- Ti2IrN (R-3m): r²SCAN+SOC unit-cell volume (hexagonal axes) 148.0 Å³, number of formula units Z 3
- iridium: SCAN cell volume V (4 atoms) 54.35 Å³
- NaLiC2 (C2): DFT (PBE) cell volume V 377.7 Å³, number of formula units Z 6
- YNaSn2S4 (P2/m): SevenNet-l3i5 (machine-learned potential) volume of the conventional unit cell (8 atoms) 192.8 Å³
- Ba2PaVO6 (Fm-3m): r2SCAN meta-GGA unit-cell volume (Z = 4) 594.0 Å³, volume per atom 14.85 Å³
- Cu3CdMnSbO6 (C2): r²SCAN+U conventional cell volume (24 atoms) 321.8 Å³
- C3A (I4/mmm): r²SCAN+rVV10 cell volume V (22 atoms) 250.4 Å³, volume per atom 11.38 Å³
- KAgZrTeSeS (P21/m): r²SCAN+rVV10 cell volume V 312.0 Å³, number of atoms in the cell 12
- NiMnPt2O6 (Cmmm): r²SCAN+U volume of the conventional unit cell (Z = 2) 217.6 Å³, volume per atom 10.88 Å³
- FeNiB2 (Pmc21): PET-MAD-S 1.6 (machine-learned potential) unit-cell volume (Z = 2) 62.01 Å³
- cobalt ditelluride (Pa-3): DFT (PBE) unit cell volume 253.4 Å³, number of formula units Z 4, volume per atom 21.12 Å³
- 1T-hafnium(IV) selenide: r²SCAN+D3(BJ) volume of the unit cell 75.25 Å³, number of atoms in the cell 3, volume per atom 25.08 Å³